First-principles data

r²SCAN+U gives NiRhRuO6 (P-31c) a density of states effective mass for electrons of 4.8 m_e, a NC (300 K) of 2.6e+20 cm^-3, a ΔE to next CB (same spin) of 0.00 eV, an effective mass of holes of 5.8 m_e, a valence-band density-of-states effective mass of 15 m_e and a VB effective density of states at 300 K of 1.4e+21 cm^-3.
r2SCAN meta-GGA gives Tb2O3 (Ia-3) a density of states effective mass for electrons of 0.50 m_e, a NC (300 K) of 9e+18 cm^-3, a gap to the next-higher conduction band of 0.61 eV, an effective mass of holes of 4.6 m_e, a valence-band density-of-states effective mass of 13 m_e and a VB effective density of states at 300 K of 1.1e+21 cm^-3.
r²SCAN+rVV10 predicts that Rb2LiTiSb2 (Ibam) has a density of states effective mass for electrons of 3.1 m_e, a NC (300 K) of 1.4e+20 cm^-3, a ΔE to next CB (same spin) of 0.37 eV, an effective mass of holes of 15 m_e, a valence-band density-of-states effective mass of 12 m_e and a VB effective density of states at 300 K of 9.8e+20 cm^-3.
r²SCAN+rVV10 gives FrCuBr2 (P42/m) a density of states effective mass for electrons of 0.42 m_e, a NC (300 K) of 6.9e+18 cm^-3, a gap to the next-higher conduction band of 1.67 eV, an effective mass of holes of 23 m_e, a valence-band density-of-states effective mass of 19 m_e and a VB effective density of states at 300 K of 2.1e+21 cm^-3.
r2SCAN meta-GGA gives NpS2 (Fm-3m) a density of states effective mass for electrons of 23 m_e, a NC (300 K) of 2.8e+21 cm^-3, a ΔE to next CB (same spin) of 0.07 eV, an absolute energy difference between the majority- and minority-spin conduction band edges of 0.85 eV, an effective mass of holes of 2.8 m_e and a valence-band density-of-states effective mass of 9.1 m_e.
r2SCAN meta-GGA gives sodium trihydrogen selenite (NaH3Se2O6) (P21/c) a density of states effective mass for electrons of 4.3 m_e, a NC (300 K) of 2.2e+20 cm^-3, a gap to the next-higher conduction band of 0.00 eV, an effective mass of holes of 5.8 m_e, a valence-band density-of-states effective mass of 6.5 m_e and a VB effective density of states at 300 K of 4.1e+20 cm^-3.
r²SCAN+rVV10 predicts that CeSb3S6 (P21/m) has a density of states effective mass for electrons of 0.95 m_e, a NC (300 K) of 2.3e+19 cm^-3, a ΔE to next CB (same spin) of 0.36 eV, an absolute energy difference between the majority- and minority-spin conduction band edges of 0.01 eV, an effective mass of holes of 12 m_e and a valence-band density-of-states effective mass of 5.6 m_e.
r2SCAN meta-GGA predicts that CsTa(AsO4)2 (C2/m) has a density of states effective mass for electrons of 2.0 m_e, a NC (300 K) of 7.1e+19 cm^-3, a gap to the next-higher conduction band of 0.71 eV, an effective mass of holes of 6.7 m_e, a valence-band density-of-states effective mass of 9.6 m_e and a VB effective density of states at 300 K of 7.5e+20 cm^-3.
r²SCAN+U+rVV10 predicts that C8H14CoO12 (P-1) has a density of states effective mass for electrons of 3.9 m_e, a NC (300 K) of 2e+20 cm^-3, a ΔE to next CB (same spin) of 0.39 eV, an absolute energy difference between the majority- and minority-spin conduction band edges of 0.01 eV, an effective mass of holes of 20 m_e and a valence-band density-of-states effective mass of 7.6 m_e.
r2SCAN meta-GGA predicts that Ba2PdO3 (Immm) has a density of states effective mass for electrons of 1.2 m_e, a NC (300 K) of 3.5e+19 cm^-3, a gap to the next-higher conduction band of 2.34 eV, an effective mass of holes of 2.0 m_e, a valence-band density-of-states effective mass of 4.1 m_e and a VB effective density of states at 300 K of 2.1e+20 cm^-3.
r²SCAN+U gives Na2MgMnCl6 (R3) a density of states effective mass for electrons of 14 m_e, a NC (300 K) of 1.3e+21 cm^-3, a ΔE to next CB (same spin) of 0.01 eV, an effective mass of holes of 38 m_e, a valence-band density-of-states effective mass of 20 m_e and a VB effective density of states at 300 K of 2.2e+21 cm^-3.
r²SCAN+rVV10 predicts that Zn2In2S5 (R3m) has a density of states effective mass for electrons of 0.17 m_e, a NC (300 K) of 1.8e+18 cm^-3, a gap to the next-higher conduction band of 0.94 eV, an effective mass of holes of 0.88 m_e, a valence-band density-of-states effective mass of 2.2 m_e and a VB effective density of states at 300 K of 8.1e+19 cm^-3.